Calculated properties

Within r2SCAN, Ho3Tl5 in Cmcm is found to have a cell volume V of 836.2 Å³, a number of atoms in the cell of 32 and a volume per atom of 26.13 Å³.
SnAgBa in P-6m2 was studied in PBEsol, where its unit cell volume (3 atoms) equals 88.97 Å³.
Within mBEEF, BiY₂O₂ in I4/mmm is found to have a unit cell volume (10 atoms) of 202.9 Å³.
Li₄O₃H₃Br in P2₁/m was studied in HSE06, where its unit-cell volume equals 268.6 Å³ and its number of atoms in the cell equals 22.
Within r2SCAN, ZnPt₂Mg in Cmmm is found to have a unit cell volume of 117.7 Å³ and a number of formula units Z of 2.
AgInW2O8 in P2/c was studied in HSE06, where its volume of the unit cell (24 atoms) equals 306.5 Å³ and its volume per atom equals 12.77 Å³.
ordered Ir₂Ge₀.₅Si₀.₅ in P4mm was studied in LDA, where its unit cell volume equals 86.88 Å³ and its number of atoms in the cell equals 6.
Within r2SCAN+D4, Ga4CN2O in I-42m is found to have a cell volume (16 atoms) of 186.2 Å³.
Nb₂TiBr₆ in P1 was studied in r2SCAN+rVV10, where its unit cell volume (18 atoms) equals 457.6 Å³.
Within PET-OMat-S (machine-learned potential), IrV₃GeSi₃ in R3 is found to have a unit cell volume (hexagonal axes) of 328.0 Å³ and a number of atoms in the cell of 24.
Zn₂CdBeTe₄ in Cm was studied in r2SCAN, where its unit cell volume (Z = 2) equals 457.1 Å³ and its volume per atom equals 28.57 Å³.
Within r2SCAN, MnW₂B₄ in Immm is found to have a unit cell volume of 132.7 Å³ and a number of atoms in the cell of 14.
Within PBEsol, Ag in Pm-3n is found to have a volume of the conventional unit cell of 137.6 Å³ and a number of atoms in the cell of 8.
ordered Zr₀.₅Ti₀.₅Pd in P4/mmm was studied in PBEsol, where its unit cell volume equals 66.25 Å³ and its number of atoms in the cell equals 4.
Ti₃SiO₆ in C2 was studied in r2SCAN+U, where its conventional cell volume equals 419.2 Å³ and its number of formula units Z equals 4.
HoHO in F-43m was studied in r2SCAN, where its volume of the unit cell equals 143.3 Å³ and its number of atoms in the cell equals 12.
Mn3PtO in P-4m2 was studied in PBEsol, where its unit cell volume (Z = 1) equals 59.25 Å³.
ordered Sn₂.₅Ge₀.₅C₂ in I-4m2 was studied in PET-MAD-S 1.6 (machine-learned potential), where its conventional cell volume (20 atoms) equals 362.5 Å³ and its volume per atom equals 18.12 Å³.
Within r2SCAN, ramsdellite-type TiO₂ is found to have a cell volume of 136.7 Å³ and a number of formula units Z of 4.
Within r2SCAN, TcSrN₃ in C2/c is found to have a volume of the conventional unit cell of 662.8 Å³ and a number of formula units Z of 8.
GeSiO₄ in Cmmm was studied in LDA, where its unit cell volume equals 101.0 Å³ and its number of formula units Z equals 2.
ordered Ta₀.₅Nb₀.₅As₀.₂₅P₁.₇₅ in P1 was studied in PBEsol, where its volume of the unit cell equals 190.3 Å³ and its number of atoms in the cell equals 12.
MnVRbO₆ in Imma was studied in PET-OMat-S (machine-learned potential), where its cell volume (Z = 4) equals 495.5 Å³ and its volume per atom equals 13.76 Å³.
CdHgSSe in P3m1 was studied in Stillinger-Weber (force field), where its cell volume equals 105.7 Å³, its number of formula units Z equals 1 and its volume per atom equals 26.43 Å³.